Computed values

When a Se dopant on an O site (Se_O) (site 3 of 4) in Ge2O12Y5 (space group C2/m, monoclinic) (1 out of 24) is calculated with LDA (remark: doubtful: it includes the strain energy of another functional's geometry), the energy of substitution is 2.95 eV. When a P dopant on a Sn site (P_Sn) in α-PbO2-type stannic oxide (1 out of 8) is calculated with PET-OMat-S (machine-learned potential), the energy of substitution is 1.47 eV.